{"formula": "Z phase (NbCrN)", "case": "under uniaxial strain of -1% in the [001] direction", "xc": "MACE-MPA-0 (machine-learned potential)", "min. optical phonon freq. at Γ (imag. as negative) [1/cm]": 115.5}
{"formula": "Cd₃HgTe₄", "sg": "Pmm2", "xc": "HSE06", "volume [Å^3/atom]": 35}
{"formula": "Cs₂Sn₃I₈", "sg": "C2/m", "xc": "HSE06", "net spin moment [Bohr magnetons per atom]": 0.0}
{"formula": "ZrCuGeSi", "sg": "P4/nmm", "xc": "PBEsol", "density of states within about 0.2 eV of the Fermi energy [states/eV per atom]": 0.417, "Voigt–Reuss–Hill shear modulus [GPa]": 88.65, "polycrystalline Young's modulus (Hill) [GPa]": 218.2, "C11 [GPa]": 233.9, "C12 [GPa]": 90.13, "C13 [GPa]": 93.03}
{"formula": "La₂MgAu₃Al₄", "sg": "P4̄m2", "xc": "r2SCAN", "avg. Im ε_inter for λ from 800 to 2500 nm": 26}
{"formula": "LaCeBeN₃", "sg": "P2₁/m", "xc": "r2SCAN", "electron effective mass along b [m₀]": 0.63, "electron effective mass at 11° from the c axis [m₀]": 0.78, "electron effective mass at 11° from the normal to the bc plane [m₀]": 3.6}
{"formula": "YCuZnIn₂", "sg": "I4mm", "xc": "LDA", "density of states within about 0.2 eV of the Fermi energy [states/eV per atom]": 0.431}
{"formula": "LiBiGe₂O₆", "sg": "C2/c", "xc": "r2SCAN", "volume [Å^3/atom]": 14}
{"formula": "Tl₃SO₄F", "sg": "P4̄3m", "xc": "r2SCAN", "min. optical phonon freq. at Γ (imag. as negative) [1/cm]": -60.87}
{"formula": "C₁₁H₉Cl₂N₃O₄", "sg": "P1̄", "xc": "r2SCAN+rVV10", "⟨q_Bader⟩(C) [e]": 0.61, "⟨q_Bader⟩(H) [e]": 0.29, "⟨q_Bader⟩(O) [e]": -1.20, "⟨q_Bader⟩(N) [e]": -1.36, "⟨q_Bader⟩(Cl) [e]": -0.24}
{"formula": "MoGa2", "sg": "Fddd", "case": "(001) surface", "xc": "r2SCAN", "surface energy per unit area [J m⁻²]": 1.6}
{"formula": "InGa5", "sg": "Cmmm", "xc": "r2SCAN", "ρλ figure of merit along the worst transport axis [×10⁻¹⁶ Ω m²]": 7.34}